Calculated properties

Crystal & Space group & Theory & Width of the photon-energy range with hyperbolic dispersion [eV] & Average interband ε₂ between 800 and 2500 nm \\
\hline
La4Rh2Ag5 & P2/m & r2SCAN & 0.00 & 40 \\
Nb14WAu & Cmmm & r2SCAN & 0.00 & 62 \\
Y2Rh3IrGa4 & P-4m2 & r2SCAN & 0.00 & 38 \\
YGa5 & Cmmm & r2SCAN & 0.00 & 76 \\
Y2Pd4AlSn & P-3m1 & r2SCAN & 0.00 & 22 \\
FeNi2 & Cmcm & r2SCAN & 0.00 & 27 \\
La4Pt2Au3 & P-3m1 & r2SCAN & 0.00 & 40 \\
BaAu2ZnAl & I-4m2 & r2SCAN & 0.00 & 28 \\
MgCoIr & Imma & r2SCAN & 0.00 & 35 \\
ScZrPtZn & Pmmm & r2SCAN & 0.00 & 36 \\
Sc4Mg & I4/m & r2SCAN & 0.00 & 35 \\
Sr3Tl2Pb & Cmmm & r2SCAN & 0.00 & 36 \\
ZnGa12Al6 & R-3 & r2SCAN & 0.00 & 137 \\
Ba2Au3Ga4Sb & P-4m2 & r2SCAN & 0.00 & 45 \\
ZrNi5Si2 & Immm & r2SCAN & 0.00 & 43 \\
Y4IrCu3 & Pmm2 & r2SCAN & 0.00 & 40 \\
ZrTa2Nb3 & P4/mmm & r2SCAN & 0.00 & 38 \\
SrNiAgGe & P4/nmm & r2SCAN & 0.00 & 24 \\
Dy4BIBr4 & C2/m & r2SCAN+rVV10 & 0.61 & 2.1 \\
BaCu4SnP2 & P4/mmm & r2SCAN & 0.00 & 18 \\
V4GeSiC2 & P-6m2 & r2SCAN & 0.00 & 36 \\
LaPdCuAu & R3m & r2SCAN & 0.00 & 38 \\